RPA on RPBE's orbitals, for r2SCAN's lowest face run on Ba2Nb5O9 [P4/mmm] finished: E_surf (RPA) = 1.26 J/m2
RPA on RPBE's orbitals, for r2SCAN's lowest face run on CuGaAl [R-3m, no. 166] finished: E_surf (RPA) = 1.20 J/m2
RPA on RPBE's orbitals, for r2SCAN's lowest face run on half-Heusler ZrIrAs finished: E_surf (RPA) = 2.08 J/m2